First-principles data

r2SCAN+rVV10 predicts that PNF2 (space group #36) has a volume of the unit cell (16 atoms) of 211.4 Å³. GGA-PBEsol predicts that ZrHfGe2 (space group #6) has a conventional cell volume of 72.12 Å³ and a number of formula units Z of 1.